HISS predicts that Al₃Fe₆Si₂V (space group Cmmm) (-0.8% axial strain in the [001] direction) has a D(E) averaged from about 0.4 eV below to about 0.4 eV above EF of 0.266 states/eV per atom, an energy relative to the unstrained structure of 0.900 meV per atom and a uniaxial normal stress (compression negative) of -3.495 GPa.

HSE06 predicts that GaAl2As3 (space group P3m1) (-2% biaxial strain in the (10-10) plane) has a theoretical bandgap of 1.87 eV.

r²SCAN+rVV10 gives (I2)(AsF6) (space group C2/m) a hole effective mass at 6 degrees from the crystallographic c direction of 1.1 m₀, a hole eff. mass (6° from bc-plane normal) of 2.5 m₀ and a hole mass along the b-axis of 3.6 m₀.

r2SCAN predicts that O₄PbU (space group Pbcm) has a phonon free energy Fph(50 K) of 49 meV per atom, a phonon free energy Fph(100 K) of 45 meV per atom, a phonon free energy Fph(200 K) of 28 meV per atom, a phonon free energy Fph(298 K) of 3 meV per atom, a phonon free energy Fph(600 K) of -114 meV per atom and a phonon free energy Fph(1000 K) of -326 meV per atom.

r2SCAN gives Ni₃PtZn₄ (space group Pmmm) a G of 70 GPa and an elastic modulus (E) of 186 GPa.

r2SCAN predicts that GaNaO₆Si₂ (space group C2/c) (at T = 300 K) has a phonon frequency below which 50% of the heat is carried of 82 cm-1 and a phonon frequency below which 90% of the heat is carried of 287 cm-1.

r2SCAN predicts that Y4In2O (space group P21/m) has a N(EF) of 0.33 per eV per atom.

r²SCAN+rVV10 with HSE06 band edges gives I4/mmm Tb2O2Te(103) on Fm-3m SnF3(110) (remark: 4f levels left out) a valence band discontinuity ΔEv (positive if higher in Tb₂O₂Te) of 1.76 eV and a conduction band discontinuity ΔEc (positive if higher in Tb₂O₂Te) of -0.443 eV.

r²SCAN shifted to the HSE06 gap + spin-orbit coupling gives RbLaPo2 (space group R-3m) a n⊥c (λ = 589 nm) of 3.74 and a refractive index at 589 nm for light polarized along c of 3.01.

HSEsol gives orthorhombic AgInSe₂(010) surface (4.3 Å slab) a theoretical smallest direct gap of 2.507 eV. In the lab, bulk AgInSe2 (chalcopyrite, I-42d) shows a band gap of 1.24 eV (300 K).

HSE06 predicts that MgO₄SiV (space group Imma) has a theoretical bandgap of 3.93 eV.

r2SCAN gives Mo₂O₅Zr (space group P1) a theoretical density of 6.27 g/cm3, an energy above the convex hull of competing phases of 128 meV per atom, a cohesive energy (E_coh) of 6.36 eV/atom and an electronic density of states at the Fermi level N(EF) of 0.12 per eV per atom.